- w-boron nitride (space group P6_3mc): r2SCAN+D3(BJ) unit cell volume 23.49 Å³, number of formula units Z 2